Within r2SCAN meta-GGA, Au2Ba8Pd3 (space group Cmmm) is found to have an interband ε2 (0.5 eV) of 35, an interband ε2 (0.75 eV) of 30, an interband ε2 (1 eV) of 29, an interband ε2 (1.25 eV) of 19, an interband ε2 (1.5 eV) of 11 and an interband ε2 (2 eV) of 7.1.